Simulation summary

- LaAgAuGa$_{2}$ (P4/nmm, No. 129): rVV10 E$_{form}$ -0.49 eV atom⁻¹
- BaAg$_{2}$Zn$_{3}$ (C2/m, No. 12): r2SCAN average Ba Bader charge 1.25 e, average Ag Bader charge -0.63 e, average Zn Bader charge 0.00 e